We ran r²SCAN with HSE06 band edges on samarium at the gallium position (Sm_{Ga}) in WZ GaAs (in the growth limit that most favours this defect) and found that its ΔHf (EF = E_VBM + Eg/2) is 2.46 eV.
When the hydrogen interstitial (H_{i}) in La2AgP2O [C2/m] (in the growth limit that most favours this defect) is calculated with r²SCAN with HSE06 band edges, the ΔHf (EF = E_VBM + Eg/2) is 1.50 eV.
We ran r²SCAN+rVV10 with HSE06 band edges on Br on Se's site in β-GaSe [P63/mmc] (in the growth that favours it most) and found that its ΔHf (EF = E_VBM + Eg/2) is 1.07 eV.
When holmium at the yttrium position (Ho_{Y}) in spinel Y2MgS4 [Fd-3m] (in the growth limit that most favours this defect) is calculated with r²SCAN with HSE06 band edges, the ΔHf (EF = E_VBM + Eg/2) is 0.04 eV.
We ran r²SCAN+rVV10 with HSE06 band edges on the scandium vacancy (V_{Sc}) in Sc2GeSe4 [Fd-3m] (in the growth limit that most favours this defect) and found that its ΔHf (EF = E_VBM + Eg/2) is -0.16 eV.
When F on Te's site in KNaTe [Pnma] (in the growth that favours it most) is calculated with r²SCAN+rVV10 with HSE06 band edges, the ΔHf (EF = E_VBM + Eg/2) is 0.67 eV.
We ran r²SCAN with HSE06 band edges on oxygen at the phosphorus position (O_{P}) in Ca3Ge2P4 [P2_1/c] (Wyck. 4e, frac. coords 0.0 0.56 0.75, defect's lowest-energy growth limit) and found that its ΔHf (EF = E_VBM + Eg/2) is 1.74 eV.
When nitrogen at the tellurium position (N_{Te}) in CuZn2AlTe4 [I-42m] (in the growth limit that most favours this defect) is calculated with r²SCAN+rVV10 with HSE06 band edges, the ΔHf (EF = E_VBM + Eg/2) is 2.83 eV.
We ran r²SCAN+rVV10 with HSE06 band edges on oxygen at the nitrogen position (O_{N}) in ThNI [P4/nmm] (in the growth limit that most favours this defect) and found that its ΔHf (EF = E_VBM + Eg/2) is -1.44 eV.
We ran r²SCAN with HSE06 band edges on interstitial H in Sr2PO3N [Pnma] (in the growth that favours it most) and found that its ΔHf (EF = E_VBM + Eg/2) is 1.23 eV.
We ran r²SCAN with HSE06 band edges on P on Al's site in GaAl2P3 [Cc] (site 4a at 0.5 0.08 0.5, in the growth that favours it most) and found that its ΔHf (EF = E_VBM + Eg/2) is 1.65 eV.
When dysprosium at the calcium position (Dy_{Ca}) in NaCa2IO6 [P2_1/c] (Δμ from equilibrium with the host's decomposition products) is calculated with r²SCAN with HSE06 band edges, the ΔHf (EF = E_VBM + Eg/2) is 0.67 eV.